DFT results

Ca2(SO4)2·H2O (P3_1)
functional: DFT (r2SCAN)
theoretical density: 2.68 g/cm³
expt.: CaSO4(H2O)0.5 (alloy, β-hemihydrate): density 2.637 g/cm³ (metastable, annealed 3 days)

B4Ta3Zr (Pmm2)
functional: DFT (r2SCAN)
density of electronic states at ε_F: 0.22 per eV per atom

aluminum orthoborate (Pnma)
functional: hybrid DFT (HSE06)
theoretical energy gap: 7.61 eV

LaInO3/PbHfO3 on LaInO3(001)
functional: a dielectric-dependent hybrid + SOC
remark: this method failed a lab check: barrier for electrons
conduction band offset E_c(second layer) − E_c(first layer): -0.796 eV

HgKRbSe (F-43m)
functional: r2SCAN+rVV10
volume: 32.2 Å³/atom

MgSe8Zn7 (F-43m), Ta(Mg) center, in the growth that favours it most
functional: r2SCAN with HSE06 band edges
remark: further charges may be stable
formation energy (E_F = E_g/2): 1.87 eV

AsCuLi2S4 (I-42m), O(S) center, 1 in 20
functional: vdW-DF2
remark: doubtful: it includes the strain energy of another functional's geometry
substitution energy: -1.85 eV

NbSb (P2_13)
functional: DFT (r2SCAN)
Re ε_r at 633 nm wavelength: 7.7
dielectric loss factor ε″ at 633 nm wavelength: 21

BK2NaO3 (C2)
functional: DFT (r2SCAN)
energy above the hull (EAH): 16 meV per atom
cohesive energy: 4.61 eV/atom
theoretical density: 2.47 g/cm³

Hf2TiZn3 (P4/mmm)
functional: DFT (r2SCAN)
average Bader volume of Hf: 16.6 Å^3
average Bader volume of Ti: 12.2 Å^3
average Bader volume of Zn: 18.5 Å^3

In3Y2 (Fdd2)
functional: DFT (r2SCAN)
elastic tensor component C44: 38.6 GPa
elastic tensor component C55: 39.4 GPa
elastic tensor component C66: 23.4 GPa

Rh12Si7Sr2 (P-6)
functional: DFT (r2SCAN)
magnetic moment: 0.00 Bohr magnetons per atom

Lu7Ni2Te2 (Imm2)
functional: DFT (PBEsol)
bulk modulus: 71 GPa

m-hafnium oxide, N(i)-Sn(Hf) pair
functional: DFT (r2SCAN)
remark: N_i can rearrange into a lower defect
E_b for Sn(Hf)^{×} + N(i)^{•••} ⇌ (Sn(Hf)-N(i))^{•••} (positive if bound): 0.18 eV
E_b for Sn(Hf)^{×} + N(i)^{••} ⇌ (Sn(Hf)-N(i))^{••} (positive if bound): 0.10 eV
E_b for Sn(Hf)^{×} + N(i)^{•} ⇌ (Sn(Hf)-N(i))^{•} (positive if bound): 0.10 eV
E_b for Sn(Hf)^{×} + N(i)^{×} ⇌ (Sn(Hf)-N(i))^{×} (positive if bound): 0.21 eV
E_b for Sn(Hf)^{×} + N(i)′ ⇌ (Sn(Hf)-N(i))′ (positive if bound): 0.29 eV

Cu2HfSe3 (C2/m)
functional: DFT (r2SCAN)
shear modulus of elasticity: 26.2 GPa
tensile modulus: 67.6 GPa
ν: 0.29
theoretical density: 7.18 g/cm³
B: 50.6 GPa
A^U: 0.59

Co2MnSi (110)/hexagonal Si3N4 (10-10) interface
functional: r2SCAN+rVV10
minimum interfacial distance: 2.06 Å
dipole potential step across the interface: -0.687 eV

BaTiRuP2 (I-4m2)
functional: DFT (r2SCAN)
zz component of the P electric-field-gradient tensor in its principal axis system: 3.78 ×10²¹ V/m²
EFG asymmetry (P): 0.84

CuGaS4SrZn (P3_1)
functional: DFT (r2SCAN)
volume: 21.3 Å³/atom

AgAuBr2Cl2 (P-1)
functional: HSE03
theoretical direct band gap: 1.246 eV

AgF6Rb2Tl (C2/m)
functional: DFT (r2SCAN)
remark: doubtful
hole conductivity effective mass (directional harmonic mean): 1.861 mₑ

bromine monochloride (Cmcm)
functional: r2SCAN+rVV10
Br 4p orbital occupancy per atom: 4.9
bromine 4p band centre (filled states only, valence band top at zero): -2.05 eV
Cl 3p orbital occupancy per atom: 5.1
chlorine 3p band centre (filled states only, valence band top at zero): -2.89 eV

Ca4GeS5 (I4)
functional: hybrid DFT (HSE06)
theoretical energy gap: 2.93 eV

Al2Mo5W (P-4m2), (001) face, terminated by half a layer of Mo, with Mo2Al beneath
functional: DFT (r2SCAN)
E_surf: 2.95 J m⁻²

diplatinum silicide (Fm-3m)
functional: r2SCAN+rVV10
electronic DOS in a window of about ±0.2 eV centered on the Fermi energy: 0.540 states/eV per atom
mean carrier speed at the Fermi energy: 5.299 10⁵ m/s